DFT results

Q: What does r²SCAN+rVV10 give for RuSn₃KF₃ [Pm-3m]?
A: The peak separation of the ¹¹⁹Sn quadrupole doublet is 5.90 mm/s.